First-principles data

LDA run on Mg2CdTe3 (space group Cc) finished: unit cell volume (Z = 4) = 779.0 Å³